Simulation summary

r²SCAN+rVV10 gives LiSn (space group P4/mmm) a formation enthalpy of -0.34 eV/atom. Experimentally, LiSn (ζ) has a formation enthalpy of -70.2 kJ/mol.
r²SCAN+rVV10 gives BaMo3Te3 (space group P63/m) a formation enthalpy of -0.73 eV/atom.
PET-OMat-S (machine-learned potential) gives AlNbC2 (space group R-3m) a formation enthalpy of -0.04 eV/atom.
r²SCAN predicts that TlCd8Rh15O32 (space group R-3m) has a formation enthalpy of -1.05 eV/atom.
PBE predicts that MgCo3B2 (space group P6/mmm) has a formation enthalpy of -0.29 eV/atom.
r²SCAN+rVV10 predicts that KTh2Se6 (space group Immm) has a formation enthalpy of -1.69 eV/atom.
r²SCAN+D4 gives LiTiOF3 (space group P1) a formation enthalpy of -3.43 eV/atom.
r²SCAN predicts that clinopyroxene CaZnGe2O6 has a formation enthalpy of -2.15 eV/atom.